Calculated properties

| Compound | Symmetry | Functional | Result |
|---|---|---|---|
| tetragonal La2Pd4GaAl3 | P-4m2, #115 | r2SCAN | mean Bader charge (La) 1.57 e; mean Bader charge (Pd) -1.86 e; mean Bader charge (Ga) 0.07 e; mean Bader charge (Al) 1.41 e |
| monoclinic Mg4PtSn | C2/c, #15 | r2SCAN | mean Bader charge (Mg) 1.46 e; mean Bader charge (Pt) -3.06 e; mean Bader charge (Sn) -2.77 e |
| monoclinic Hf5Co2 | C2/c, #15 | r2SCAN | mean Bader charge (Hf) 0.96 e; mean Bader charge (Co) -2.41 e |
| SrIrBN | P4/nmm | r2SCAN | mean Bader charge (Sr) 1.49 e; mean Bader charge (Ir) -0.50 e; mean Bader charge (B) 1.07 e; mean Bader charge (N) -2.06 e |
| BaPoS3 | Pnma | r2SCAN+rVV10 | mean Bader charge (Ba) 1.55 e; mean Bader charge (Po) 1.34 e; mean Bader charge (S) -0.96 e |
| tetragonal Ba3Cu | P4/mmm, #123 | r2SCAN | mean Bader charge (Ba) 0.48 e; mean Bader charge (Cu) -1.43 e |
| hexagonal MgAuZn | P-62m, #189 | r2SCAN | mean Bader charge (Mg) 1.60 e; mean Bader charge (Au) -1.79 e; mean Bader charge (Zn) 0.19 e |
| tetragonal SrLa2Pt2 | P4/mbm, #127 | r2SCAN | mean Bader charge (Sr) 0.90 e; mean Bader charge (La) 1.36 e; mean Bader charge (Pt) -1.81 e |
| monoclinic YCoB5O10 | P2_1/c, #14 | r2SCAN+U | mean Bader charge (Y) 2.34 e; mean Bader charge (Co) 1.46 e; mean Bader charge (B) 2.43 e; mean Bader charge (O) -1.60 e |
| orthorhombic Ni7Si2P5 | Pbcn, #60 | r2SCAN | mean Bader charge (Ni) 0.03 e; mean Bader charge (Si) 0.51 e; mean Bader charge (P) -0.25 e |
| tetragonal K4CrS4 | P4_2/nmc, #137 | r2SCAN+rVV10 | mean Bader charge (K) 0.81 e; mean Bader charge (Cr) 1.37 e; mean Bader charge (S) -1.15 e |
| orthorhombic Rb2LiGeI5 | Cmc2_1, #36 | r2SCAN+rVV10 | mean Bader charge (Rb) 0.82 e; mean Bader charge (Li) 0.89 e; mean Bader charge (Ge) 0.78 e; mean Bader charge (I) -0.66 e |
| triclinic CuRu2(P2O7)2 | P-1, #2 | r2SCAN | mean Bader charge (Cu) 0.88 e; mean Bader charge (Ru) 1.86 e; mean Bader charge (P) 3.88 e; mean Bader charge (O) -1.44 e |
| ZrIrIn | Pnma | r2SCAN | mean Bader charge (Zr) 1.66 e; mean Bader charge (Ir) -1.91 e; mean Bader charge (In) 0.25 e |
| hexagonal potassium bismuthide | P6_3cm, #185 | r2SCAN+rVV10 | mean Bader charge (K) 0.69 e; mean Bader charge (Bi) -2.08 e |
| CaMo2Si2C | P4/mmm | r2SCAN | mean Bader charge (Ca) 1.41 e; mean Bader charge (Mo) 0.63 e; mean Bader charge (Si) -0.60 e; mean Bader charge (C) -1.47 e |
| monoclinic Ba2GdCu5S6 | C2/m, #12 | r2SCAN | mean Bader charge (Ba) 1.47 e; mean Bader charge (Gd) 1.88 e; mean Bader charge (Cu) 0.41 e; mean Bader charge (S) -1.15 e |
| monoclinic Cs2TlLaBr6 | P2_1/c, #14 | r2SCAN+rVV10 | mean Bader charge (Cs) 0.86 e; mean Bader charge (Tl) 0.69 e; mean Bader charge (La) 2.00 e; mean Bader charge (Br) -0.73 e |
| monoclinic PtAg5 | Cm, #8 | r2SCAN | mean Bader charge (Pt) -0.43 e; mean Bader charge (Ag) 0.09 e |
| Ce5AmN6 | C2/m | r2SCAN | mean Bader charge (Ce) 1.78 e; mean Bader charge (Am) 1.49 e; mean Bader charge (N) -1.74 e |
| Fe3(SO4)4·14H2O | P-1 | r2SCAN+U+rVV10 | mean Bader charge (Fe) 1.91 e; mean Bader charge (H) 0.65 e; mean Bader charge (S) 4.09 e; mean Bader charge (O) -1.34 e |
| orthorhombic Pd8ZnSb2 | Immm, #71 | r2SCAN | mean Bader charge (Pd) -0.23 e; mean Bader charge (Zn) 0.53 e; mean Bader charge (Sb) 0.66 e |
| orthorhombic YMg | Cmmm, #65 | r2SCAN | mean Bader charge (Mg) -0.58 e |
| monoclinic Na3Pb2NpSe6 | C2/m, #12 | r2SCAN+rVV10 | mean Bader charge (Na) 0.86 e; mean Bader charge (Pb) 0.97 e; mean Bader charge (Np) 1.90 e; mean Bader charge (Se) -1.07 e |
| rhombohedral Ca9Sn5 | R-3, #148 | r2SCAN | mean Bader charge (Ca) 1.33 e; mean Bader charge (Sn) -2.39 e |
| Ca2Au5Al2 | P4/mmm | r2SCAN | mean Bader charge (Ca) 1.46 e; mean Bader charge (Au) -1.13 e; mean Bader charge (Al) 1.36 e |
| tetragonal ordered Hf2Sn0.5Ge0.5 | P4/mcc, #124 | r2SCAN | mean Bader charge (Hf) 0.79 e; mean Bader charge (Sn) -1.44 e; mean Bader charge (Ge) -1.71 e |
| orthorhombic RbTlMoS4 | Cmcm, #63 | r2SCAN+rVV10 | mean Bader charge (Rb) 0.85 e; mean Bader charge (Tl) 0.69 e; mean Bader charge (Mo) 1.62 e; mean Bader charge (S) -0.79 e |
| rhombohedral Sc4Rh2PtSn | R-3m, #166 | r2SCAN | mean Bader charge (Sc) 1.57 e; mean Bader charge (Rh) -1.57 e; mean Bader charge (Pt) -2.01 e; mean Bader charge (Sn) -1.14 e |
| trigonal K3Na2HgF9 | P-3m1, #164 | r2SCAN | mean Bader charge (K) 0.90 e; mean Bader charge (Na) 0.89 e; mean Bader charge (Hg) 1.77 e; mean Bader charge (F) -0.70 e |
| monoclinic Ba6S2I3Br | C2/m, #12 | r2SCAN+rVV10 | mean Bader charge (Ba) 1.20 e; mean Bader charge (S) -1.65 e; mean Bader charge (I) -0.96 e; mean Bader charge (Br) -1.03 e |
| cubic Ta6NbGa | Pm-3, #200 | r2SCAN | mean Bader charge (Ta) 0.14 e; mean Bader charge (Nb) 0.04 e; mean Bader charge (Ga) -0.91 e |